First-principles data

Q: What does r²SCAN give for the (110) surface of LiSi2N3 (Cmc21)?
A: The surface energy σ is 1.9 J m-2.

Task: estimate the r²SCAN + spin-orbit coupling result for positive charge carriers (holes) in sodalite-type Li$_4$Be$_3$(PO$_4$)$_3$Cl (remark: The holes are so heavy that they may hop rather than move in bands, which the calculation assumes).
Answer: peak relaxation-time-normalized power factor at 300 K 11 ×10¹⁰ W/(m K² s), peak relaxation-time-normalized power factor at 600 K 12 ×10¹⁰ W/(m K² s) and peak relaxation-time-normalized power factor at 900 K 11 ×10¹⁰ W/(m K² s)

Task: estimate the r²SCAN+rVV10 result for monoclinic Ba$_2$Sr$_3$CaTe$_6$ (#12).
Answer: shortest Ca–Te bond length 3.29 Å, shortest Sr–Te bond length 3.30 Å and shortest Ba–Te bond length 3.41 Å

Q: What does r²SCAN give for monoclinic ZrAsO$_4$ (#8)?
A: The powder SHG coefficient is 3.77 pm/V, the maximum second-order NLO coefficient d for co-polarized fundamental and SH waves is 8.27 pm/V and the Miller's ratio is 0.194 pm/V.

Q: What does r²SCAN+rVV10 give for triclinic C$_6$H$_{15}$F$_4$NS (#2)?
A: The hole eff. mass (16° from bc-plane normal) is 9.4 m_0, the hole band mass in a direction inclined at 20° to [001] is 27 m_0 and the effective hole mass along a direction 6 degrees from the crystallographic b axis is 39 m_0.

Task: estimate the r²SCAN result for the (001) surface of Nb2MoTcB6 (Amm2).
Answer: surface energy σ 2.4 J m-2

Task: estimate the HSE12s result for ErOF (P4/nmm).
Answer: computed band gap 4.7 eV

Task: estimate the r²SCAN+rVV10 result for cubic SrLa$_2$Se$_4$ (#227).
Answer: ratio of bulk modulus to shear modulus 5.84, P-wave velocity V$_P$ 3.49 km/s, transverse sound velocity 1.30 km/s, mean sound velocity v$_m$ 1.48 km/s, Θ$_D$ 134 K and minimum lattice thermal conductivity 0.31 W/(m K)

Task: estimate the r²SCAN result for tetragonal La$_2$Ag$_3$ (#139).
Answer: DOS at the Fermi level 0.76 per eV per atom

Q: What does r²SCAN give for monoclinic BaIrO3 (C2/m)?
A: The antiferromagnetic ordering temperature is 57 K, the mean-field estimate of the ordering temperature is 91 K, the Θ$_{CW}$ is 61 K and the energy span of the magnon dispersion is 55 meV.

Task: estimate the r²SCAN result for La2Ni4PdGa3 (P-4m2).
Answer: magnetization 0.039 T and electron spin polarisation at ε$_F$ -4 %

Q: What does r²SCAN + spin-orbit coupling give for orthorhombic MnInCrO$_4$ (#74)?
A: The Cr orbital moment for magnetization along the a axis is -0.025 Bohr magnetons.

Task: estimate the HSE result for orthorhombic Ba$_4$CoTi$_2$O$_{10}$ (#64).
Answer: computed band gap 3.1 eV

Task: estimate the GGA-PBEsol result for Mg2ScTaO6 (R3).
Answer: incompressibility 170 GPa

Q: What does r²SCAN give for hexagonal Zr$_2$InN (#194) (+1.5% uniaxial strain along [0001])?
A: The volume is 18 A^3/atom.

Task: estimate the HSE result for cubic Ag$_4$(SO$_4$)Te (#198).
Answer: electronic part of the relative permittivity (ε$_{el}$) 5.79, real part of the refractive index 2.41, n$_{max}$ − n$_{min}$ 0.000, R (below E$_g$) 0.171 and α$_e$ 24.5 Å³ per formula unit

Q: What does r²SCAN give for orthorhombic Pd$_8$Sn$_2$S (#71)?
A: The DOS at E$_F$ with SOC is 0.31 per eV per atom.

Task: estimate the r²SCAN+rVV10 result for tetragonal Hf$_3$Te$_2$ (#139) (no spin).
Answer: heat of formation -0.7 eV per atom

Task: estimate the r²SCAN+rVV10 result for monoclinic Tl$_3$Ac$_2$ScSe$_6$ (#12).
Answer: heat of formation -1.5 eV per atom

Q: What does MS1 give for Cu4Hg2SiGeS8 (Amm2)?
A: The hole effective mass (harmonic mean over directions) is 0.335 m_0.

Task: estimate the r²SCAN result for tetragonal MgHfPt$_4$Zn$_2$ (#123).
Answer: ħω_p (intraband, unscreened) 5.84 eV, minimum principal-axis bare plasma energy ħω_p,min 2.94 eV, lowest volume plasmon energy E$_p$ 13.45 eV, −Re(ε)/Im(ε) at a wavelength of 633 nm 0.19, total solar absorptance of an opaque surface 38 % and VLT (10 nm film) 28 %

Q: What does r²SCAN give for Ti2P (P-62m) (remark: metallic, and in good metals electrons carry most of the heat)?
A: The electron thermal conductivity k$_e$ at 300 K (WF law) is 5.0 W/(m K), the ratio of bulk modulus to shear modulus is 1.76, the P-wave velocity V$_P$ is 7.82 km/s, the transverse sound velocity is 4.44 km/s, the mean sound velocity v$_m$ is 4.94 km/s, the Θ$_D$ is 601 K and the minimum lattice thermal conductivity is 1.5 W/(m K).

Task: estimate the r²SCAN result for ScCrRu4Ga2 (P4/mmm).
Answer: interband ε$_2$ at 3 eV 22 and interband ε$_2$ at 5 eV 10

Task: estimate the LAK result for Ag7Sn2 (P-3m1).
Answer: N(E) within ~0.2 eV of E$_F$ 0.210 states/eV per atom